Calculated properties

Task: estimate the r²SCAN result for a random substitutional alloy of FexMn1−xAl6 (x = 0.75) [Cmcm].
Answer: mixing enthalpy ΔH_mix -1.3 meV/atom, enthalpic interaction parameter -0.048 eV per shared site, net spin magnetization 0.00 μB per atom, density ρ 3.50 g/cm³ and excess volume over the linear Vegard interpolation between end members -0.3 %

Q: What does r²SCAN+rVV10 give for a random substitutional alloy of PbxZn1−xS (x = 0.745) [Fm-3m] (remark: The cell didn't keep the structure that is given, since its atoms moved up to 0.9 Å from their sites, so its values are those of a distorted form)?
A: The mixing enthalpy ΔH_mix is 30.9 meV/atom, the enthalpic interaction parameter is 0.325 eV per shared site, the density ρ is 6.84 g/cm³ and the excess volume over the linear Vegard interpolation between end members is 5.9 %.